Computed values

compound & space group & theory & result \\
\hline
La2ScRh4Ge3 & P-4m2 & DFT (r2SCAN) & conventional cell volume 191.1 Å³; number of atoms in the cell 10 \\
monoclinic ordered Hg$_{0.25}$Cd$_{0.75}$S & Cm, monoclinic & Stillinger-Weber (force field) & conventional cell volume (16 atoms) 398.6 Å³; volume per atom 24.91 Å³ \\
cubic PdBaTe & F-43m, cubic & MS1 & conventional cell volume (12 atoms) 359.3 Å³; volume per atom 29.94 Å³ \\
acetic acid (C$_2$H$_4$O$_2$) & Pna2$_1$, orthorhombic & HSE06+D3(BJ) & conventional cell volume 297.4 Å³; number of atoms in the cell 32 \\
spinel ZnFe2O4 & Fd-3m & BLYP & conventional cell volume (Z = 8) 632.2 Å³ \\
cubic Ti$_2$CrN$_4$ & Fd-3m, cubic & DFT (r2SCAN) & conventional cell volume (56 atoms) 585.2 Å³ \\
monoclinic Si$_3$O$_4$BrCl$_3$ & C2, monoclinic & DFT (r2SCAN) & conventional cell volume 1147 Å³; number of atoms in the cell 44; volume per atom 26.06 Å³ \\
cubic tellurium & Pm-3m, cubic & r²SCAN+D3(BJ)+SOC & conventional cell volume (1 atom) 32.04 Å³ \\